DFT results

## KLiTlBi (R3m, rhombohedral)
r2SCAN+rVV10 results
splitting of the top two valence bands: 0.66 eV